Computed values

[r2SCAN+rVV10] filled skutterudite EuOs4Sb12: average QTAIM atomic volume of Eu = 21.1 Å3, average QTAIM atomic volume of Os = 21.7 Å3, average QTAIM atomic volume of Sb = 24.9 Å3
[DFT-r2SCAN] Ni4PtGa intermetallic in Imma: average QTAIM atomic volume of Ni = 10.9 Å3, average QTAIM atomic volume of Pt = 16.4 Å3, average QTAIM atomic volume of Ga = 11.6 Å3
[DFT-r2SCAN] barium bismuth oxide (Ba5Bi3O11) in Amm2: average QTAIM atomic volume of Ba = 25.6 Å3, average QTAIM atomic volume of Bi = 15.7 Å3, average QTAIM atomic volume of O = 16.0 Å3
[DFT-r2SCAN] HfMoAl intermetallic in Pnma: average QTAIM atomic volume of Hf = 16.0 Å3, average QTAIM atomic volume of Mo = 21.8 Å3, average QTAIM atomic volume of Al = 15.2 Å3
[r2SCAN+rVV10] TcC4H6S4 in C2/m: average QTAIM atomic volume of Tc = 14.6 Å3, average QTAIM atomic volume of C = 10.4 Å3, average QTAIM atomic volume of H = 6.3 Å3, average QTAIM atomic volume of S = 24.7 Å3
[DFT-r2SCAN] Ba2La3Si3O12F in P63/m: average QTAIM atomic volume of Ba = 22.7 Å3, average QTAIM atomic volume of La = 18.8 Å3, average QTAIM atomic volume of Si = 2.8 Å3, average QTAIM atomic volume of O = 15.7 Å3, average QTAIM atomic volume of F = 17.0 Å3
[DFT-r2SCAN] Na2SSe2Zr in C2/m: average QTAIM atomic volume of Na = 9.3 Å3, average QTAIM atomic volume of Zr = 13.2 Å3, average QTAIM atomic volume of Se = 36.3 Å3, average QTAIM atomic volume of S = 33.0 Å3
[r2SCAN+U] Ni2CrSnO6 in R3: average QTAIM atomic volume of Ni = 8.3 Å3, average QTAIM atomic volume of Cr = 7.6 Å3, average QTAIM atomic volume of Sn = 9.9 Å3, average QTAIM atomic volume of O = 11.4 Å3